Simulation summary

compound	space group	theory	absorption of a small sphere in water (400 to 700 nm) [μm²/μm³]	absorption of a small sphere in water (700 to 1350 nm) [μm²/μm³]
Y6BiSe3S2	C2/m	r²SCAN	30	11
SrPdO(PO4)	C2/c	r²SCAN	10	9.9
LaAu4In	F-43m	r²SCAN	16	2.7
NbV2Ga	P4/mmm	r²SCAN	11	3.2
HfCoNiCu	Pmmm	r²SCAN	9.2	2.0
ordered Ba0.5Sr0.5Au	P4/mmm	r²SCAN	32	12
Ti8In	I4/mmm	r²SCAN	14	4.3
BaGa2Bi2	I4/mmm	r2SCAN+rVV10	11	4.5
La2Au4GeBi	P-3m1	r²SCAN	15	5.9
Au8GaSb2	C2/m	r²SCAN	16	3.2
SrPd9Sb2	I4_1/amd	r²SCAN	19	5.0
ordered Ta0.5Nb1.5Ru	Cmmm	r²SCAN	9.2	2.7
Zn7Al	I4/mmm	r²SCAN	7.5	0.28
Hf2ZrB6	P6/mmm	r²SCAN	14	4.8
ordered Hf1.5Zr0.5Au	P4mm	r²SCAN	13	4.9
La3Mg7Ga4	C2/m	r²SCAN	17	4.7
ScTiCo2	P4/mmm	r²SCAN	9.8	5.7
Cu5ZnGe	C2/c	r²SCAN	20	3.5
CaLa2SnO	P4/mmm	r2SCAN+rVV10	18	11
CaLaRh5As2	P4/mmm	r²SCAN	20	4.1
La2PtAu3Ge4	P-4m2	r²SCAN	17	6.7
Sc8Si3AsTe4	R-3m	r²SCAN	15	4.5
ordered Mg0.5Zn0.5Pd2	C2/m	r²SCAN	23	6.0
LaMgNiCd	Cmc21	r²SCAN	16	5.7